Calculations on SrSc4Al5 [P4/mmm] with r2SCAN yield a product of resistivity and electron mean free path along the least favourable axis of 154 ×10⁻¹⁶ Ω m².
Calculations on Sc2HfCu [P4/mmm] with LDA yield a density of electronic states g(E) within roughly 0.2 eV on either side of the Fermi level of 0.996 states/eV per atom and an average vF of 2.872 10⁵ m/s.
Calculations on TiTaNb2 [P4/mmm] with r2SCAN yield a N(EF) of 1.61 per eV per atom.
With r2SCAN + spin-orbit coupling, we obtain for n-type carriers in MgTe2O5 [Pbcn] a thermopower at 300 K for a doping level of 1e+18 cm⁻³ of -542 μV K⁻¹, a thermopower at 300 K for a doping level of 1e+19 cm⁻³ of -346 μV K⁻¹, a thermopower at 300 K for a doping level of 1e+20 cm⁻³ of -172 μV K⁻¹ and a thermopower at 300 K for a doping level of 1e+21 cm⁻³ of -54 μV K⁻¹.
With r2SCAN, we obtain for Zr5Sb [Cmmm] a density of states at the Fermi level with spin-orbit coupling of 1.13 per eV per atom.
With r2SCAN, we obtain for Zr9Mo4Pd [P63/mmc] an ε″ (interband, 0.5 eV) of 113, an ε″ (interband, 0.75 eV) of 70, an ε″ (interband, 1 eV) of 51, an ε″ (interband, 1.25 eV) of 42, an ε″ (interband, 1.5 eV) of 39 and an ε″ (interband, 2 eV) of 27.
Calculations on PdSeS [P212121] with r2SCAN+rVV10 yield a shear modulus G of 24.2 GPa, a Young modulus of 62.5 GPa, a Poisson's coefficient ν of 0.29, a calculated density of 5.86 g cm⁻³, a K of 33.9 GPa and a universal anisotropic index of 11.
Calculations on CaSn4Se5 [Immm] with HSE06 + spin-orbit coupling yield a Seebeck coefficient Sc of the undoped material at 300 K of 47 μV K⁻¹ and a Seebeck coefficient Sc of the undoped material at 900 K of -22 μV K⁻¹.